DFT results

We ran r²SCAN on ZnCu2Br4 in P-42m, tetragonal (external pressure of 4.5 GPa) and found that its min. optical phonon freq. at Γ (imag. as negative) is 41.78 cm^-1.